DFT results

r2SCAN+U gives BCr3O6 (#62) (at 600 K) a cubic forces at classical thermal displacements percent of harmonic of 18, a four phonon percent of heat carrying phonons scattering of 4 and a tunnelling percent of conductivity of 5.

vdW-DF-cx gives Br5ClCs2Zr (#107) (remark: doubtful) a hole mass (harmonic mean over directions) of 1.139 m_e.

r2SCAN+rVV10 predicts that zirconium diselenide (#187) has a mean electron mass of 2.30 electron masses.

r2SCAN+rVV10 predicts that tetragonal TlInSe2 (I4/mcm) has a bulk over shear modulus of 1.96, a longitudinal sound speed of 2.75 km/s, a transverse sound speed of 1.52 km/s, a mean sound speed of 1.69 km/s, a Debye temperature of 166 K and a minimum lattice thermal conductivity of 0.35 W/(m K).

PBEsol gives CaKP (#129) a lowest optical phonon at the zone centre (negative if imaginary) of 79.12 cm⁻¹.

HSE06+SOC gives CdSe2Zn (#156) a undoped Seebeck coefficient with scattering by density of states (900 K) of -916 μV/K.

HSE06+SOC predicts that n-type conduction in β-zinc diphosphate has a Seebeck coefficient at 300 K (doping 1e+18 per cm³) of -386 μV/K, a Seebeck coefficient at 300 K (doping 1e+19 per cm³) of -196 μV/K and a Seebeck coefficient at 300 K (doping 1e+20 per cm³) of -60 μV/K.

r2SCAN+rVV10 gives PSe3Te3Y8 (#166) an electrons per atom (filled shells, Te 5p) of 4.5, a band centre from the Fermi level (filled shells, Te 5p) of -4.27 eV, an electrons per atom (filled shells, Se 4p) of 4.5 and a band centre from the Fermi level (filled shells, Se 4p) of -5.24 eV.